r2SCAN meta-GGA predicts that Ag12Te6Se [R-3] has a per-atom electron population of the occupied Se(4p) states of 4.9 and a mean energy of the filled selenium 4p states measured from the Fermi level of -2.73 eV.
r2SCAN meta-GGA predicts that LiAgPdCl6 [P4_2nm] has an E_f of -0.9 eV per atom.
r2SCAN meta-GGA gives Pt2SnSb3 [Pm] (remark: metallic, and in good metals electrons carry most of the heat) a Pugh ratio (K/G) of 2.14, a compressional wave velocity of 4.17 km s⁻¹, a shear wave velocity of 2.24 km s⁻¹, a Debye sound velocity vD of 2.50 km s⁻¹, a Debye temperature of 259 K and a κL,min of 0.58 W/(m·K).
r2SCAN meta-GGA gives MgZr2Cu6 [P6/mmm] a ρλ along the worst axis of 15.0 ×10⁻¹⁶ Ω m².
r2SCAN meta-GGA gives Zr3PdN [Cmcm] a modulus of elasticity in shear of 75.0 GPa, an elastic modulus (E) of 195 GPa, a Poisson ratio (ν) of 0.30, a volumetric mass density of 7.64 g/cm^3, a bulk modulus of 162 GPa and a universal anisotropy index (5G_V/GR + KV/KR − 6) of 0.15.
r2SCAN meta-GGA predicts that BeAl2C2 [I-42d] has an E_f of -0.2 eV per atom.
r²SCAN with HSE06's opening predicts that the amorphous-SiO2/mostly crystalline HfO2 interface with an oxide layer of Al at a dose of 3.6×10¹⁴ cations per cm² (remark: a learned potential made the glass; this method failed its lab check) has a calculated electronic band gap of the slab model of 5.025 eV.
r2SCAN meta-GGA gives Bi4ZnO9 [P2/c] an electric field gradient Vzz at Zn of -5.46 ×10²¹ V/m², a Zn-site field-gradient asymmetry parameter of 0.22, a magnitude of CQ(Zn) of 16.1 MHz and a frequency of the uppermost Zn NQR line of 4.79 MHz.
r²SCAN with HSE06 band edges predicts that CaSi3 in contact with a-HfO2 (remark: a learned potential made the glass; doubtful) has a Schottky barrier to the valence band of 4.55 eV.
r2SCAN meta-GGA predicts that Y2Mn2B2C [C2/m] has an elastic constant C46 of 15.3 GPa.
r2SCAN meta-GGA gives BaPdCu2 [R3m] a ρλ along the worst axis of 31.1 ×10⁻¹⁶ Ω m².
r²SCAN+rVV10 gives BiNb2S4 [Pmc2_1] a bulk elastic modulus of 62 GPa.
HSE06 with spin–orbit coupling gives cubic perovskite CsYbF3 [Pm-3m] an intrinsic Seebeck coefficient at 900 K with DOS scattering of -559 uV/K.
r2SCAN meta-GGA predicts that InAl2CrS6 [C2/c] has a spontaneous magnetization of 0.17 T.
HSE06 hybrid DFT gives Zn2PI [I-42d] a calculated lowest direct bandgap of 2.85 eV.
r2SCAN meta-GGA gives Li2MgGa [R-3m] a modulus of elasticity in shear of 24 GPa and an elastic modulus (E) of 58 GPa.